Formula	Symmetry	System	Functional	Result
Cu2AuF8	P-1	-	r2SCAN+U+rVV10	E_above_hull 55 meV per atom; density ρ 5.64 g/cm³; spin-orbit-corrected formation energy per atom -1.474 eV atom⁻¹
Gd3GaO6	Cmc21	Ga 2p3/2 core level	HSE	E$_{B}$ measured from E$_{VBM}$ 1111.77 eV